DFT results

Calculations on a NaMgF3 (001) (Pnma)/LuNiSb (110) (F-43m) stack with r²SCAN+rVV10 yield an interface separation energy of 0.94 J/m^2, a minimum atom–atom distance between film and substrate of 2.15 Å and a potential step due to the interface dipole of -0.98 eV.